Calculated properties

Q: What does r2SCAN+rVV10 give for RaGdAgS3 [C2/m]?
A: The magnetic moment is 0.00 μB/atom.

Task: estimate the r2SCAN+rVV10 result for LaCeH2Cl4 [P-6m2].
Answer: energy above hull 1 meV/atom, cohesive energy 4.43 eV/atom and density 3.94 g/cm³

Q: What does r2SCAN+rVV10 give for C14H14IMnO6 [P21]?
A: The formation energy is -0.31 eV/atom.

Task: estimate the r2SCAN+rVV10 result for MnSn2SbSe5 [Cmc21].
Answer: distance to the next valence band of its spin 0.00 eV

Task: estimate the r²SCAN result for Sc3Mg3PdAu2 [P-62m].
Answer: daylight through a 10 nm film 33 %, width of hyperbolic range 0.00 eV and mean interband ε2 from 800 to 2500 nm 38

Task: estimate the AM05 result for NiAs-type PtSn [P63/mmc] (remark: without LO-TO splitting).
Answer: highest zone-center phonon 191 cm-1

Q: What does r²SCAN give for Sr3Pt7Al2 [R-3m]?
A: The interband ε2 (0.5 eV) is 71, the interband ε2 (0.75 eV) is 59, the interband ε2 (1 eV) is 39, the interband ε2 (1.25 eV) is 42, the interband ε2 (1.5 eV) is 26 and the interband ε2 (2 eV) is 17.

Q: What does MACE-MPA-0 (machine-learned potential) give for La4CuIn3 [Pmm2]?
A: The formation energy is -0.36 eV/atom.

Task: estimate the r²SCAN result for Ca2CdSb2 [Pnma].
Answer: magnetic moment 0.00 μB/atom

Q: What does r2SCAN+rVV10 give for P-3m1 MgAl2C2(0001) on Fd-3m Ge(111)?
A: The work of separation is 1.50 J/m², the shortest distance across is 2.08 Å and the interface dipole is -1.55 eV.

Q: What does r²SCAN give for ZrCuAu2Zn2 [P-3m1]?
A: The electrons per atom (filled shells, Zn 3d) is 10 and the band centre from the Fermi level (filled shells, Zn 3d) is -7.57 eV.

Q: What does r²SCAN give for alpha-Sm2S3 [Pnma] (at T = 600 K)?
A: The frequency below which heat is carried (50%) is 51 cm-1 and the frequency below which heat is carried (90%) is 129 cm-1.

Q: What does r2SCAN with HSE06 band edges give for the point defect Se_Br in Ba2(BO3)Br [P-3m1] (remark: further charges may be stable)?
A: The zero phonon line (electron capture at charge 0) is 3.50 eV, the relaxation energy (electron capture at charge 0) is 0.72 eV, the mean phonon energy (electron capture at charge 0) is 33 meV, the lower bound on the Huang Rhys factor (electron capture at charge 0) is 22.0, the classical barrier to nonradiative capture (electron capture at charge 0) is 2.69 eV and the emission peak if radiative (electron capture at charge 0) is 2.78 eV.

Task: estimate the r2SCAN+rVV10 result for AgGaIBr3 [P1].
Answer: mean Bader basin volume (Ag) 24.7 Å³, mean Bader basin volume (Ga) 13.3 Å³, mean Bader basin volume (I) 45.8 Å³ and mean Bader basin volume (Br) 37.8 Å³

Q: What does r²SCAN give for Ca2CuFeO3Se [P4/nmm]?
A: The energy above hull is 11 meV/atom, the cohesive energy is 5.05 eV/atom and the density is 4.81 g/cm³.

Task: estimate the PET-MAD-S 1.6 (machine-learned potential) result for Ti4Mo [I4/m].
Answer: formation energy -0.07 eV/atom